Computed values

[DFT (PBEsol)] zinc oxide (ZnO), biaxially strained by +1.2% in the (0001) plane: electron band mass = 0.14 m_0; vs experimental value: unstrained ZnO (P63mc): electron mass = 0.24 m_e (298 K)
[DFT (PBEsol)] scheelite-type calcium selenate, same cell size and shape as CaMoO4: electron band mass = 0.53 m_0
[DFT (r2SCAN)] CdSbAsO6 (P312): electron band mass = 0.28 m_0
[PBE+D3] antifluorite rubidium selenide (Fm-3m), at 2 GPa: electron band mass = 0.31 m_0
[PBE+D3(BJ)] CdI2-type ZnH2O2: electron band mass = 0.34 m_0
[DFT (r2SCAN)] α-zirconium diiodide: electron band mass = 1.03 m_0
[DFT (r2SCAN)] ordered Ge0.25Si0.75 (P3m1), biaxially strained by -1.6% in the (0001) plane (remark: doubtful): electron band mass = 0.24 m_0
[mBJ] O3-sodium cobalt oxide (R-3m), biaxially strained by +1% in the (0001) plane: electron band mass = 1.85 m_0